Calculations on Zr2CoRh [P21/m] with r2SCAN yield a conventional cell volume (8 atoms) of 137.4 Å³ and a volume per atom of 17.17 Å³.